DFT (r2SCAN) predicts that Mo3Te4 (R-3) has a lightness (L*) of 68, a CIELAB a* of 4, a b* coordinate in CIELAB colour space of -4 and a chroma C* of 6. DFT (r2SCAN) predicts that La2Au2SnSi (P3m1) has a lightness (L*) of 72, a CIELAB a* of 4, a b* coordinate in CIELAB colour space of 1 and a chroma C* of 4.